| Crystal | Space group | Functional | Result |
|---|---|---|---|
| hexagonal close-packed Lu | - | PBE | conventional cell volume (2 atoms) 57.72 Å³ |
| TaPt$_{5}$ | C2/m | r²SCAN+rVV10 | conventional cell volume (12 atoms) 184.2 Å³; volume per atom 15.35 Å³ |
| Zr$_{4}$C$_{3}$N | Cmmm | MACE-MPA-0 (machine-learned potential) | conventional cell volume (Z = 2) 206.4 Å³ |
| BaPuN2 | R-3m | r2SCAN | conventional cell volume (hexagonal axes) 214.9 Å³; number of formula units Z 3 |